First-principles data

r2SCAN+rVV10 run on CsCaSmCl6 (P-31c) (remark: 4f levels left out) finished: energy above the convex hull = 58 meV atom⁻¹, mass per unit volume = 2.78 g/cm³
r2SCAN+U run on KFe2Al3Si2O10(OH)2 (P1) finished: energy above the convex hull = 0.0 meV atom⁻¹, mass per unit volume = 3.19 g/cm³ [observed: KFe2Al3Si2O10(OH)2 (siderophyllite, C2/m): density 3.1 g/cm³]
r2SCAN meta-GGA run on CsLiSeO4 (P31c) finished: energy above the convex hull = 0.0 meV atom⁻¹, atomisation energy per atom = 3.87 eV per atom, mass per unit volume = 3.74 g/cm³
r2SCAN+rVV10 run on Rb6Au2OCl2 (C2/m) finished: energy above the convex hull = 72 meV atom⁻¹, atomisation energy per atom = 2.81 eV per atom, mass per unit volume = 4.00 g/cm³, spin-orbit-corrected formation energy per atom = -1.141 eV per atom